Crystal & Space group & Functional & Main component Vzz of the EFG tensor at Ag [×10²¹ V/m²] & Quadrupole asymmetry parameter for silver & Main component Vzz of the EFG tensor at In [×10²¹ V/m²] & Quadrupole asymmetry parameter for indium & Magnitude of e²qQ/h at the In site [MHz] & In NQR frequency ν_NQR (highest line) [MHz] \\
\hline
intermetallic Au2AgIn & I4/mmm, #139 & DFT (r2SCAN) & -1.18 & 0.00 & 0.47 & 0.00 & 8.71 & 1.45 \\